With r²SCAN+rVV10, we obtain for amorphous 43.1CaO·19.8Al2O3·37.1SiO2 (remark: a learned potential made the glass) a specific heat capacity in the harmonic approximation at 100 K of 0.283 J/(g K), a specific heat capacity in the harmonic approximation at 150 K of 0.440 J/(g K), a specific heat capacity in the harmonic approximation at 200 K of 0.566 J/(g K), a specific heat capacity in the harmonic approximation at 250 K of 0.666 J/(g K), a specific heat capacity in the harmonic approximation at 300 K of 0.746 J/(g K) and a specific heat capacity in the harmonic approximation at 400 K of 0.858 J/(g K).
Experiment gives ZnGeP2 (I-42d) a static permittivity of 11.48 (chalcopyrite). Calculations on chalcopyrite ZnGeP2 (I-42d) with PBE+D3 yield an ε(0) of 13.5.
Calculations on monoclinic Cs3PrAc2O6 (cesium praseodymium actinium oxide) (C2/m, No. 12) with r²SCAN shifted to the HSE06 gap yield a long-wavelength refractive index of 1.90, an electronic dielectric constant of 3.60, a 589 nm refractive index of 1.94, a double refraction at long wavelengths of 0.053, a birefringence at 589 nm of 0.057 and a ν_d of 34.
With r²SCAN, we obtain for rhombohedral Ti4V9 intermetallic (R-3m, No. 166) a d_NN(V–V) of 2.42 Å, a d_NN(Ti–Ti) of 2.47 Å and a shortest Ti–V bond length of 2.77 Å.
With HSE, we obtain for Rb2Te2Se3 (C2/m) a computed energy band gap of 0.00 eV.
Calculations on monoclinic Cu2 S1 Si1 Te3 Zn1 (Cm, No. 8) with r²SCAN + SOC (remark: The undoped crystal's own electrons and holes change the coefficient by 10 μV/K or more up to 10¹⁸ per cm³ at 600 K and up to 10¹⁹ at 900 K, and the second set's often at heavier doping and lower temperature too. Those values, of which some even have their sign reversed, hang on the gap, and on giving electrons and holes the same relaxation time. r2SCAN usually makes a gap too narrow. HSE06 gives these bands a gap of 1.02 eV) yield a relaxation-time-normalized conductivity at 300 K (undoped, third-highest principal value) of 4.4e-05 ×10¹⁸ per Ω m s, a relaxation-time-normalized conductivity at 600 K (undoped, third-highest principal value) of 0.016 ×10¹⁸ per Ω m s and a relaxation-time-normalized conductivity at 900 K (undoped, third-highest principal value) of 0.17 ×10¹⁸ per Ω m s.
Calculations on cubic TiRh3 intermetallic (Pm-3m, No. 221) (+3.6% biaxial strain in the (110) plane) with SCAN yield a mean Fermi velocity ⟨v_F⟩ of 3.879 10⁵ m/s.
With r²SCAN, we obtain for trigonal CdRhPuO6 (cadmium rhodium plutonium oxide) (P-31c, No. 163) a computed smallest direct gap of 0.83 eV and a bandgap calculated with spin–orbit coupling (SOC) of 0.53 eV.